First-principles data

r2SCAN+rVV10 predicts that BaSr3Ir (P21) has a plasma frequency of 1.87 eV, a rms Fermi velocity of 3.18 ×10⁵ m/s, a resistivity times mean free path of 46.2 ×10⁻¹⁶ Ω m², a lowest plasma frequency of 1.62 eV, a highest plasma frequency of 2.13 eV and a resistivity times mean free path along best axis of 37.7 ×10⁻¹⁶ Ω m².

PBEsol+DMFT predicts that NiPt3Fe2 (P4/mmm, No. 123) has a largest lasting moment of a d shell in the paramagnet of 2.671 μB and a largest instantaneous moment of a d shell of 2.875 μB.